Calculated properties

I4/mmm Sr3Ti2O7(001) on Pm-3m SrTiO3(100), fit 2 by r2SCAN+rVV10 → ideal work of separation (W_sep) 1.14 J/m2, minimum atom–atom distance between film and substrate 1.86 Å, interface dipole potential step ΔV -2.54 eV
LaSc2Fe in No. 123 by r2SCAN meta-GGA → ħω_p (intraband, unscreened) 4.21 eV, minimum unscreened plasma energy over polarizations 2.51 eV, lowest plasmon energy 12.00 eV, plasmonic quality factor −ε1/ε2 at 633 nm 0.33, percentage of solar radiation absorbed by an opaque slab 38 %, visible light transmission (VLT) through a 10 nm film 24 %
Mn2Fe5Pd in Imm2 by MACE-MPA-0 (machine-learned potential) (remark: not the ground state; without LO-TO splitting) → top zone-centre optical mode 254 cm^-1
SiSeS in No. 12, fluorine substitutional on selenium by r2SCAN+rVV10 with HSE06 band edges → ε(+/0) − Ev 1.54 eV, Ec − ε(+/0) 1.60 eV, ε(0/-) − Ev 2.40 eV, Ec − ε(0/-) 0.74 eV